Calculated properties

formula & symmetry & method & E$_{form}$ [eV atom⁻¹] \\
\hline
K$_{2}$PtS$_{2}$ & Immm, orthorhombic & RPA@r2SCAN & -1.1 \\
Au$_{2}$CoSn & F$\bar{4}$3m, cubic & SevenNet-0 (machine-learned potential) & 0.2 \\
SrNi2P3 & P21/c & DFT (r2SCAN) & -0.7 \\
Zr$_{3}$B$_{4}$ & Immm, orthorhombic & PET-OMat-S (machine-learned potential) & -0.8 \\